Simulation summary

r2SCAN meta-GGA predicts that Sc6AlBi2 (space group #189) has a PDOS(E_F) of scandium 3d orbitals per eV per atom of Sc of 0.84, a PDOS(E_F) of aluminum 3p orbitals per eV per atom of Al of 0.13, a PDOS(E_F) of bismuth 6s orbitals per eV per atom of Bi of 0.002 and a PDOS(E_F) of bismuth 6p orbitals per eV per atom of Bi of 0.054. r2SCAN meta-GGA predicts that Al2B24C (space group #34) has a PDOS(E_F) of aluminum 3p orbitals per eV per atom of Al of 0.19, a PDOS(E_F) of boron 2p orbitals per eV per atom of B of 0.13 and a PDOS(E_F) of carbon 2p orbitals per eV per atom of C of 0.027. r2SCAN meta-GGA predicts that LaOsGe3 (space group #107) has a PDOS(E_F) of lanthanum 5d orbitals per eV per atom of La of 0.26, a PDOS(E_F) of lanthanum 4f orbitals per eV per atom of La of 0.11, a PDOS(E_F) of osmium 5d orbitals per eV per atom of Os of 0.65, a PDOS(E_F) of germanium 4s orbitals per eV per atom of Ge of 0.048 and a PDOS(E_F) of germanium 4p orbitals per eV per atom of Ge of 0.21. r2SCAN meta-GGA predicts that La3Au2Ge4 (space group #12) has a PDOS(E_F) of lanthanum 5d orbitals per eV per atom of La of 0.97, a PDOS(E_F) of lanthanum 4f orbitals per eV per atom of La of 0.070, a PDOS(E_F) of gold 5d orbitals per eV per atom of Au of 0.078, a PDOS(E_F) of germanium 4s orbitals per eV per atom of Ge of 0.022 and a PDOS(E_F) of germanium 4p orbitals per eV per atom of Ge of 0.16. r2SCAN meta-GGA gives Zr6NiGa2 (space group #189) a PDOS(E_F) of zirconium 4d orbitals per eV per atom of Zr of 1.20, a PDOS(E_F) of nickel 3d orbitals per eV per atom of Ni of 0.37, a PDOS(E_F) of gallium 4s orbitals per eV per atom of Ga of 0.022 and a PDOS(E_F) of gallium 4p orbitals per eV per atom of Ga of 0.34. r2SCAN meta-GGA gives NbFeNiAl (space group F-43m) a PDOS(E_F) of niobium 4d orbitals per eV per atom of Nb of 0.31, a PDOS(E_F) of iron 3d orbitals per eV per atom of Fe of 0.16, a PDOS(E_F) of nickel 3d orbitals per eV per atom of Ni of 0.13 and a PDOS(E_F) of aluminum 3p orbitals per eV per atom of Al of 0.084. r2SCAN meta-GGA gives PdAg3Zn6 (space group #11) a PDOS(E_F) of palladium 4d orbitals per eV per atom of Pd of 0.16, a PDOS(E_F) of silver 4d orbitals per eV per atom of Ag of 0.035 and a PDOS(E_F) of zinc 3d orbitals per eV per atom of Zn of 0.005. r²SCAN+rVV10 predicts that BaLa5Se6 (space group #12) has a PDOS(E_F) of barium 5d orbitals per eV per atom of Ba of 0.48, a PDOS(E_F) of lanthanum 5d orbitals per eV per atom of La of 0.86, a PDOS(E_F) of lanthanum 4f orbitals per eV per atom of La of 0.20 and a PDOS(E_F) of selenium 4p orbitals per eV per atom of Se of 0.060. r2SCAN meta-GGA predicts that Ag6HgF12 (space group #148) has a PDOS(E_F) of silver 4d orbitals per eV per atom of Ag of 0.77, a PDOS(E_F) of mercury 5d orbitals per eV per atom of Hg of 0.059 and a PDOS(E_F) of fluorine 2p orbitals per eV per atom of F of 0.19. r2SCAN meta-GGA gives PaGe3 (space group #221) a PDOS(E_F) of protactinium 6d orbitals per eV per atom of Pa of 0.24, a PDOS(E_F) of protactinium 5f orbitals per eV per atom of Pa of 1.31, a PDOS(E_F) of germanium 4s orbitals per eV per atom of Ge of 0.035 and a PDOS(E_F) of germanium 4p orbitals per eV per atom of Ge of 0.28. r2SCAN meta-GGA gives 312 MAX phase Ti3GeC2 a PDOS(E_F) of titanium 3d orbitals per eV per atom of Ti of 0.54, a PDOS(E_F) of germanium 4s orbitals per eV per atom of Ge of 0.013, a PDOS(E_F) of germanium 4p orbitals per eV per atom of Ge of 0.15 and a PDOS(E_F) of carbon 2p orbitals per eV per atom of C of 0.045. r2SCAN meta-GGA predicts that Fe2RhAu (space group I4/mmm) has a PDOS(E_F) of iron 3d orbitals per eV per atom of Fe of 0.75, a PDOS(E_F) of rhodium 4d orbitals per eV per atom of Rh of 0.32 and a PDOS(E_F) of gold 5d orbitals per eV per atom of Au of 0.067. r²SCAN+rVV10 gives SrNiSb (space group #187) a PDOS(E_F) of strontium 4d orbitals per eV per atom of Sr of 0.30, a PDOS(E_F) of nickel 3d orbitals per eV per atom of Ni of 1.00, a PDOS(E_F) of antimony 5s orbitals per eV per atom of Sb of 0.019 and a PDOS(E_F) of antimony 5p orbitals per eV per atom of Sb of 0.57. r2SCAN meta-GGA predicts that Sc6ZnGa5 (space group #65) has a PDOS(E_F) of scandium 3d orbitals per eV per atom of Sc of 0.63, a PDOS(E_F) of zinc 3d orbitals per eV per atom of Zn of 0.010, a PDOS(E_F) of gallium 4s orbitals per eV per atom of Ga of 0.024 and a PDOS(E_F) of gallium 4p orbitals per eV per atom of Ga of 0.11. r2SCAN meta-GGA predicts that Ba2Ag3In4Ge (space group P-4m2) has a PDOS(E_F) of barium 5d orbitals per eV per atom of Ba of 0.68, a PDOS(E_F) of silver 4d orbitals per eV per atom of Ag of 0.068, a PDOS(E_F) of indium 5s orbitals per eV per atom of In of 0.067, a PDOS(E_F) of indium 5p orbitals per eV per atom of In of 0.63, a PDOS(E_F) of germanium 4s orbitals per eV per atom of Ge of 0.087 and a PDOS(E_F) of germanium 4p orbitals per eV per atom of Ge of 0.43. r²SCAN+U predicts that Co3AlO6 (space group #12) has a PDOS(E_F) of cobalt 3d orbitals per eV per atom of Co of 0.20, a PDOS(E_F) of aluminum 3p orbitals per eV per atom of Al of 0.004 and a PDOS(E_F) of oxygen 2p orbitals per eV per atom of O of 0.10. r2SCAN meta-GGA gives Ba2Pd5Zn12 (space group #166) a PDOS(E_F) of barium 5d orbitals per eV per atom of Ba of 0.88, a PDOS(E_F) of palladium 4d orbitals per eV per atom of Pd of 0.21 and a PDOS(E_F) of zinc 3d orbitals per eV per atom of Zn of 0.008. r2SCAN meta-GGA gives CrNi2Pt (space group #119) a PDOS(E_F) of chromium 3d orbitals per eV per atom of Cr of 0.83, a PDOS(E_F) of nickel 3d orbitals per eV per atom of Ni of 1.09 and a PDOS(E_F) of platinum 5d orbitals per eV per atom of Pt of 0.57. r2SCAN meta-GGA gives Pd2PtSn2 (space group #36) a PDOS(E_F) of palladium 4d orbitals per eV per atom of Pd of 0.21, a PDOS(E_F) of platinum 5d orbitals per eV per atom of Pt of 0.27, a PDOS(E_F) of tin 5s orbitals per eV per atom of Sn of 0.082 and a PDOS(E_F) of tin 5p orbitals per eV per atom of Sn of 0.35. r2SCAN meta-GGA gives SrIrZn2 (space group #160) a PDOS(E_F) of strontium 4d orbitals per eV per atom of Sr of 0.44, a PDOS(E_F) of iridium 5d orbitals per eV per atom of Ir of 0.54 and a PDOS(E_F) of zinc 3d orbitals per eV per atom of Zn of 0.014. r2SCAN meta-GGA gives NbZnAl2 (space group #123) a PDOS(E_F) of niobium 4d orbitals per eV per atom of Nb of 0.80, a PDOS(E_F) of zinc 3d orbitals per eV per atom of Zn of 0.013 and a PDOS(E_F) of aluminum 3p orbitals per eV per atom of Al of 0.20. r2SCAN meta-GGA gives Ba2NiCu3Si2 (space group #156) a PDOS(E_F) of barium 5d orbitals per eV per atom of Ba of 0.56, a PDOS(E_F) of nickel 3d orbitals per eV per atom of Ni of 0.65, a PDOS(E_F) of copper 3d orbitals per eV per atom of Cu of 0.077 and a PDOS(E_F) of silicon 3p orbitals per eV per atom of Si of 0.32. r2SCAN meta-GGA gives Cr2RhIr (space group #25) a PDOS(E_F) of chromium 3d orbitals per eV per atom of Cr of 0.67, a PDOS(E_F) of rhodium 4d orbitals per eV per atom of Rh of 0.56 and a PDOS(E_F) of iridium 5d orbitals per eV per atom of Ir of 0.52. r2SCAN meta-GGA gives Pd4Cu2Zn (space group #1) a PDOS(E_F) of palladium 4d orbitals per eV per atom of Pd of 0.35, a PDOS(E_F) of copper 3d orbitals per eV per atom of Cu of 0.13 and a PDOS(E_F) of zinc 3d orbitals per eV per atom of Zn of 0.006.